DFT results

| Crystal | Space group | Functional | Result |
|---|---|---|---|
| hcp Cd | P6_3/mmc | r2SCAN+SOC | volume of the unit cell 43.93 Å³; number of atoms in the cell 2 |
| Ca8CdZnFe6Si16O48 | C2 | r2SCAN+U | unit cell volume (160 atoms) 1822 Å³ |
| A15 V3Co | - | DFT-r2SCAN | volume of the unit cell 98.32 Å³; number of atoms in the cell 8 |
| CaSn2S3 | P-3m1 | DFT-HSE06 | cell volume (Z = 1) 146.7 Å³ |
| ZnGaSnBi3 | Imm2 | PET-OMAD-S (machine-learned potential) | cell volume 399.7 Å³; number of atoms in the cell 12 |
| SrLa2SnO6 | P21/c | r2SCAN+D3(BJ) | cell volume V (20 atoms) 309.3 Å³ |
| Fe3Ni2 | Immm | DFT-PBE | cell volume V 114.8 Å³; number of atoms in the cell 10; volume per atom 11.48 Å³ |
| Pd2Cu7Al2Sn | Imm2 | DFT-PBEsol | unit cell volume (24 atoms) 314.5 Å³ |